Calculations on Pb4SeTe2S (space group Cmmm) with SevenNet-0 (machine-learned potential) yield a volume of the unit cell of 518.8 Å³ and a number of formula units Z of 2.
Calculations on Zr2NbO2N3 (space group Cmcm) with DFT-HSE06 yield a volume of the unit cell (32 atoms) of 434.6 Å³.
With DFT-r2SCAN, we obtain for CuP3Se2S6 (space group P21212) a volume of the unit cell (24 atoms) of 558.7 Å³ and a volume per atom of 23.28 Å³.
With r2SCAN+rVV10, we obtain for Mg3Sc3Rh2 (space group P-62m) a volume of the unit cell (Z = 1) of 157.3 Å³.